Simulation summary

Calculations on a vertical MoSeS/PbI2 heterostructure of monolayers with r2SCAN+rVV10 yield an E_b of 11.9 meV/Å², a d_interlayer of 3.53 angstrom and an interface dipole potential step of 0.0941 eV.
With r2SCAN+rVV10, we obtain for a vertical ZrSe2/HfS2 heterostructure of monolayers an E_b of 13.71 meV/Å², a d_interlayer of 3.358 angstrom and an interface dipole potential step of 0.001 eV.
Calculations on a vertical CaFI/ZrSeS heterostructure of monolayers with r2SCAN+rVV10 yield an E_b of 11.1 meV/Å², a d_interlayer of 3.59 angstrom and an interface dipole potential step of -0.0762 eV.
Calculations on a vertical TeO2/HfS2 heterostructure of monolayers with r2SCAN+rVV10 yield an E_b of 14.5 meV/Å², a d_interlayer of 3.05 angstrom and an interface dipole potential step of -0.0731 eV.
With r2SCAN+rVV10, we obtain for a vertical ZrSe2/PtTeSe heterostructure of monolayers an E_b of 14.6 meV/Å², a d_interlayer of 3.36 angstrom and an interface dipole potential step of 0.0291 eV.
With r2SCAN+rVV10, we obtain for MoTeS on MoSi2N4 an E_b of 19.55 meV/Å², a d_interlayer of 3.303 angstrom and an interface dipole potential step of 0.16 eV.
Calculations on a vertical Mo0.25W0.75S2/PtSeS heterostructure of monolayers with r2SCAN+rVV10 yield an E_b of 16.0 meV/Å², a d_interlayer of 3.36 angstrom and an interface dipole potential step of -0.0421 eV.
Calculations on a vertical AlOCl/PtSe2 heterostructure of monolayers with r2SCAN+rVV10 yield an E_b of 11.4 meV/Å², a d_interlayer of 3.48 angstrom and an interface dipole potential step of -0.124 eV.
With r2SCAN+rVV10, we obtain for a vertical PtSSe/ZrSeS heterostructure of monolayers an E_b of 14.24 meV/Å², a d_interlayer of 3.386 angstrom and an interface dipole potential step of -0.07 eV.
With r2SCAN+rVV10, we obtain for a vertical MgBr2/BiClTe heterostructure of monolayers an E_b of 9.45 meV/Å², a d_interlayer of 3.70 angstrom and an interface dipole potential step of -0.0841 eV.
With r2SCAN+rVV10, we obtain for a vertical In2Se3-tet/PbI2 heterostructure of monolayers an E_b of 9.62 meV/Å², a d_interlayer of 3.652 angstrom and an interface dipole potential step of 0.037 eV.
With r2SCAN+rVV10, we obtain for a vertical MoTeSe/HfS2 heterostructure of monolayers an E_b of 15.7 meV/Å², a d_interlayer of 3.37 angstrom and an interface dipole potential step of -0.0591 eV.